Calculated properties

r2SCAN run on Cu3Mn4S8 [Cm] finished: plasma frequency = 1.54 eV, root-mean-square Fermi velocity = 2.64 ×10⁵ m/s, figure of merit ρ_0λ = 57.8 ×10⁻¹⁶ Ω m², minimum plasma frequency = 1.15 eV, ω_p,max = 1.88 eV, resistivity × MFP along the best axis = 41.4 ×10⁻¹⁶ Ω m²
r2SCAN run on Zr3Co3Ga [Cmcm] finished: plasma frequency = 3.33 eV, root-mean-square Fermi velocity = 3.19 ×10⁵ m/s, figure of merit ρ_0λ = 15.6 ×10⁻¹⁶ Ω m², minimum plasma frequency = 2.39 eV, ω_p,max = 4.63 eV, resistivity × MFP along the best axis = 9.29 ×10⁻¹⁶ Ω m²